First-principles data

According to PET-OMat-S (machine-learned potential), orthorhombic ScY₂N₃ (Immm, #71) has a volume of the unit cell of 164.3 Å³ and a number of formula units Z of 2. At the DFT-HSE06 level, monoclinic Hf₃Ta₄N₇ (C2/m, #12) shows a volume of the conventional unit cell of 310.2 Å³ and a number of formula units Z of 2. At the DFT-r2SCAN level, monoclinic Y₂CuPdO₆ (P2₁/c, #14) shows a unit cell volume of 226.6 Å³ and a number of atoms in the cell of 20. According to DFT (LDA), orthorhombic In₄SbAs₃ (Pmm2, #25) has a conventional cell volume of 229.4 Å³, a number of formula units Z of 1 and a volume per atom of 28.68 Å³. At the rev-vdW-DF2 level, La3GeTe2 (P-3m1) shows a unit-cell volume (12 atoms) of 391.1 Å³. At the DFT-r2SCAN level, hexagonal ScMn₆GaSn₅ (P-6m2, #187) shows a conventional cell volume of 236.9 Å³ and a number of formula units Z of 1. According to DFT-r2SCAN, monoclinic LiAu₃In (Cm, #8) has a unit cell volume (Z = 2) of 174.0 Å³ and a volume per atom of 17.40 Å³. At the PET-OMAD-S (machine-learned potential) level, WZ InAs shows a volume of the conventional unit cell (Z = 2) of 113.1 Å³. At the DFT-r2SCAN level, tetragonal La₂CuIn (P4/mmm, #123) shows a unit cell volume (4 atoms) of 110.0 Å³. At the DFT-r2SCAN level, Na2La2Cu(BO3)3 (Ima2) shows a volume of the conventional unit cell of 852.0 Å³ and a number of atoms in the cell of 68. At the r2SCAN+rVV10 level, triclinic C₁₅H₁₇FN₂O₂ (P-1, #2) shows a volume of the conventional unit cell of 650.5 Å³ and a number of formula units Z of 2. At the DFT-r2SCAN level, orthorhombic MnCrCl₄ (Fdd2, #43) shows a cell volume V (48 atoms) of 1075 Å³ and a volume per atom of 22.39 Å³. According to DFT-r2SCAN, tetragonal Hf₂NbWN₂ (P4mm, #99) has a unit cell volume of 81.96 Å³ and a number of atoms in the cell of 6. At the MACE-MPA-0 (machine-learned potential) level, trigonal Cd₂ZnTe₃ (P3m1, #156) shows a volume of the conventional unit cell (12 atoms) of 412.8 Å³. At the DFT-PBE level, rhombohedral InGa₂Al₂Sb₅ (R3m, #160) shows a unit cell volume (hexagonal axes, 30 atoms) of 941.0 Å³. At the DFT-r2SCAN level, tetragonal NbMoO₂(PO₄)₂ (P4, #75) shows a volume of the conventional unit cell of 165.3 Å³ and a number of formula units Z of 1. At the DFT-r2SCAN level, orthorhombic Nb₂MoO₆ (Pna2₁, #33) shows a cell volume V (Z = 4) of 420.8 Å³. At the DFT-PBE level, monoclinic Na₃Gd₃Mg₂S₈ (C2, #5) shows a unit cell volume (32 atoms) of 697.3 Å³ and a volume per atom of 21.79 Å³. At the DFT-r2SCAN level, Sc3CSn (Pm-3m) shows a unit cell volume of 92.98 Å³ and a number of atoms in the cell of 5. According to PET-OMat-S (machine-learned potential), NaGaP (C2/m) has a volume of the conventional unit cell of 263.4 Å³, a number of atoms in the cell of 12 and a volume per atom of 21.95 Å³. At the MACE-MPA-0 (machine-learned potential) level, rhombohedral Li₂AgInCl₆ (R3, #146) shows a volume of the unit cell (hexagonal axes) of 680.4 Å³ and a number of atoms in the cell of 30. At the DFT-PBEsol level, tetragonal Ti₂As (I4/mmm, #139) shows a volume of the unit cell of 185.7 Å³ and a number of formula units Z of 4. At the vdW-DF2 level, double perovskite Sr₂CaWO₆ (P2₁/c, #14) shows a cell volume V (20 atoms) of 294.6 Å³. At the DFT-r2SCAN level, tetragonal Fr₂ZnH₄ (I4/mmm, #139) shows a unit cell volume of 273.8 Å³ and a number of formula units Z of 2. At the DFT-PBE level, Zn4SSe2Te (P3m1) shows a cell volume V of 193.4 Å³ and a number of formula units Z of 1. At the DFT-r2SCAN level, MgSc5Zn4 (P4/mmm) shows a cell volume V (10 atoms) of 194.7 Å³. According to DFT-PBEsol, trigonal GaAlP₂ (P3m1, #156) has a volume of the unit cell of 81.15 Å³ and a number of formula units Z of 1. At the revTPSS level, rhombohedral SrCaO₂ (R-3m, #166) shows a unit-cell volume (hexagonal axes) of 187.5 Å³ and a number of formula units Z of 3. At the PBE+D3(BJ) level, trigonal VSe₂ (P-3m1, #164) shows a unit-cell volume of 56.42 Å³ and a number of formula units Z of 1. According to rev-vdW-DF2, Ce3Pd3Bi4 (I-43d) has a conventional cell volume of 997.2 Å³ and a number of formula units Z of 4. According to r2SCAN+rVV10, Sr3WN4 (P-421c) has a unit cell volume of 273.6 Å³, a number of atoms in the cell of 16 and a volume per atom of 17.10 Å³. According to r2SCAN+U, monoclinic K₂CrO₃ (C2/c, #15) has a unit cell volume of 367.9 Å³, a number of formula units Z of 4 and a volume per atom of 15.33 Å³.